Calculated properties

Ca3SbAs (Pmmn, orthorhombic) by r2SCAN+rVV10 => ratio of bulk modulus to shear modulus 1.58, longitudinal sound velocity 4.72 km/s, transverse speed of sound 2.77 km/s, vm 3.07 km/s, θD 295 K, κ_min 0.60 W/m-K
Hg6ZnS2Se5 (R3m) by PET-OMAD-S (machine-learned potential) => bulk modulus B0 53 GPa
manganese iron boride MnFe2B4 (Immm, orthorhombic), j: 0.4, double counting: fixed, bands: r2scan, kelvin: 600 by r2SCAN+DMFT at 600 K with J = 0.4 eV and a fixed double counting, paramagnetic => DMFT-calculated electronic gap of the paramagnet 0.0 eV, largest dynamically screened local magnetic moment along a single axis in the paramagnetic phase (DMFT) 0.58 μ_B, largest instantaneous local magnetic moment along one axis from DMFT 1.82 μ_B
boron monoselenide (BSe) (R-3m, rhombohedral), two-dimensional structure, 2 layers by r2SCAN+rVV10 => cleavage energy 0.29 J/m²
lead cadmium nickel fluoride PbCdNiF6 (P-31c, trigonal) by r2SCAN+U => critical temperature for antiferromagnetic order 1.4 K, mean-field critical temperature 1.9 K, Curie–Weiss θ -2.4 K, spin-wave bandwidth 0.63 meV, maximum magnon velocity 0.40 km/s, lowest magnon velocity 0.29 km/s
Pd-Au-In compound Pd6Au5In (Immm, orthorhombic) by r²SCAN => electron occupation of the 5p subshell per indium atom 2.0, band center ε_5p − EF of occupied In states -3.88 eV
V2O3F3 (P1) by r2SCAN+U => bulk modulus B0 29 GPa
magnesium gallium sulfide Mg3Ga2S6 (R-3m, rhombohedral) by r²SCAN => shear modulus 24 GPa, Young's modulus 58 GPa